Computed values

[rev-vdW-DF2] Sn3GeO4 [Cm, monoclinic]: cell volume V = 274.6 Å³, number of formula units Z = 2
[HSE06] NaRbS [P42/mmc]: cell volume V (Z = 2) = 195.2 Å³
[rev-vdW-DF2] V3Ti2Se7Te3 [P3m1, trigonal]: cell volume V (Z = 1) = 331.0 Å³
[r²SCAN] BeZnSeTe [R3m, rhombohedral]: cell volume V (hexagonal axes) = 271.7 Å³, number of formula units Z = 3, volume per atom = 22.65 Å³